Computed values

* tetragonal silver indium selenide, indium-on-silver antisite (In_{Ag}): r2SCAN+rVV10 with HSE06 band edges (remark: further charges may be stable) transition level above valence band (+2/+1) 0.89 eV, transition level below conduction band (+2/+1) 0.04 eV, transition level above valence band (+1/0) 0.92 eV, transition level below conduction band (+1/0) 0.01 eV
* α-vanadium(V) oxide, oxygen vacancy (Vac_{O}), site multiplicity 4, Wyckoff letter e, coordinates 0.25 0.1 0.49: hybrid DFT (HSE06) (remark: further charges may be stable) transition level above valence band (+2/+1) 1.91 eV, transition level below conduction band (+2/+1) 1.36 eV